Calculations on rhombohedral Fe4Pd3Pt9 intermetallic (space group R3m) with r2SCAN yield a net magnetization of 0.61 μB per atom.
With r2SCAN, we obtain for orthorhombic Pb2SbF7 (space group Fmm2) a net magnetization of 0.00 μB per atom.
With optB86b-vdW, we obtain for hexagonal U2Ni3Al intermetallic (space group P63/mmc) a net magnetization of 0.35 μB per atom.
Calculations on monoclinic Ga(NO2)(NO3)4 (space group C2) with r2SCAN+rVV10 yield a net magnetization of 0.00 μB per atom.
With r2SCAN, we obtain for AlSbO4 (space group R32) a net magnetization of 0.00 μB per atom.
With HSE06+D3, we obtain for CrO(PO4) (space group P4/n) (remark: the magnetic order is undecided) a net magnetization of 0.14 μB per atom.
Calculations on trigonal LaAlNpO6 (lanthanum aluminum neptunium oxide) (space group P-31c) with r2SCAN yield a net magnetization of 0.11 μB per atom.
Calculations on Y4C2Te (space group Cmcm) with r2SCAN yield a net magnetization of 0.00 μB per atom.
Calculations on Rh3Ga (space group Fm-3m) with LAK yield a net magnetization of 0.67 μB per atom.
Calculations on Cs2UI6 (space group Fm-3m) with LDA+U yield a net magnetization of 0.22 μB per atom.
Calculations on tetragonal Mn2RhGe (manganese rhodium germanide) (space group P4/mmm) with HSE03 yield a net magnetization of 2.07 μB per atom.
Calculations on cubic RbK7Ta8O24 (rubidium potassium tantalum oxide) (space group Pm-3m) with r2SCAN yield a net magnetization of 0.00 μB per atom.
With r2SCANh, we obtain for tetragonal CuCd2GaTe4 (copper cadmium gallium telluride) (space group I-4) a net magnetization of 0.00 μB per atom.
Calculations on Zr3CoSn2 (space group Pnma) with r2SCAN yield a net magnetization of 0.00 μB per atom.
Calculations on the (001) surface of orthorhombic FeCo3Ge (iron cobalt germanide) (space group Cmcm) (7.9 Å thick film) with PBEsol yield a net magnetization of 1.32 μB per atom.
Calculations on monoclinic MnZr2Se4 (manganese zirconium selenide) (space group C2/m) with r2SCAN yield a net magnetization of 0.00 μB per atom.
Calculations on tetragonal BaLa2Fe2O7 (barium lanthanum iron oxide) (space group I4/mmm) with r2SCAN+U yield a net magnetization of 0.00 μB per atom.
With r2SCAN+rVV10, we obtain for Re(NH3)2O(OH)2·2H2O (space group C2/m) (remark: the magnetic order is undecided) a net magnetization of 0.01 μB per atom.
With r2SCAN, we obtain for cubic Cd2Os2O7 (cadmium osmium oxide) (space group Fd-3m) a net magnetization of 0.00 μB per atom.
With r2SCAN, we obtain for tetragonal Sc6MgAl2 intermetallic (space group P42/mnm) a net magnetization of 0.29 μB per atom.
Calculations on trigonal Bi4GeTe7 (space group P-3m1) with r2SCAN yield a net magnetization of 0.00 μB per atom.
With r2SCAN, we obtain for orthorhombic HfTiTaFe intermetallic (space group Fmmm) a net magnetization of 0.20 μB per atom.
With r2SCAN+rVV10, we obtain for monoclinic C6H14CuN2O6 (space group P21) a net magnetization of 0.00 μB per atom.
With r2SCAN, we obtain for Ba6Lu2Al4O15 (space group P2/c) a net magnetization of 0.00 μB per atom.